compound & method & remark & electron barrier [eV] & hole barrier [eV] \\
\hline
Pm-3m HfRu(110) on R-3m RbNdO2(10-14) & r2SCAN+rVV10 with HSE06 band edges & this method failed a lab check: a barrier's change between two metals on one substrate; 4f levels left out & 1.30 & 3.49 \\
LaCd(100) on top of ZnIn$_{2}$Te$_{4}$(100) & r2SCAN+rVV10 with HSE06 band edges & this method failed a lab check: a barrier's change between two metals on one substrate & 0.790 & 0.656 \\
AuGa2 on InGaAs2(001) & r2SCAN with HSE06 band edges & this method failed a lab check: a barrier's change between two contacts on one III–V crystal; this method failed a lab check: a barrier's change between two nitrides or other such compounds on Si or Ge & 0.10 & 0.42 \\
Im-3m Mo(110) on C2/m Ga2O3(100) & r2SCAN+rVV10 with HSE06 band edges & this method failed a lab check: a barrier's change between two metals on one substrate & 0.149 & 4.02 \\